At the PBE level, MAX-phase Ti$_{2}$GaC shows a unit cell volume (8 atoms) of 110.4 Å³. According to r2SCAN, Ni$_{9}$Sn$_{2}$Ge [P4/mmm, no. 123] has a volume of the conventional unit cell of 144.5 Å³ and a number of atoms in the cell of 12. At the r2SCAN level, PdTiF$_{6}$ [R$\bar{3}$, no. 148] shows a conventional cell volume (hexagonal axes, 24 atoms) of 324.5 Å³ and a volume per atom of 13.52 Å³. At the r2SCAN level, LaB$_{2}$O$_{4}$F [Pbca, no. 61] shows a cell volume V of 765.4 Å³ and a number of atoms in the cell of 64. According to r2SCAN, NaCu$_{4}$Se$_{3}$ [P4/mmm, no. 123] has a unit-cell volume (Z = 1) of 146.0 Å³ and a volume per atom of 18.25 Å³. According to r2SCAN, KInSnTe$_{4}$ [I$\bar{4}$, no. 82] has a volume of the conventional unit cell of 581.0 Å³, a number of atoms in the cell of 14 and a volume per atom of 41.50 Å³. According to r²SCAN+rVV10, MgCoSb6 [C2/m] has a conventional cell volume of 4240 Å³ and a number of formula units Z of 20. According to optB88-vdW, Pb$_{3}$Ti$_{2}$SnO$_{9}$ [P4/mmm, no. 123] has a conventional cell volume of 196.6 Å³ and a number of atoms in the cell of 15.